Calculated properties

[GGA-PBEsol] NiAs-type NiTe [P63/mmc]: unit-cell volume (Z = 2) = 70.76 Å³
[r²SCAN] Al₅As₄P [R-3m]: conventional cell volume (hexagonal axes, 30 atoms) = 532.1 Å³, volume per atom = 17.74 Å³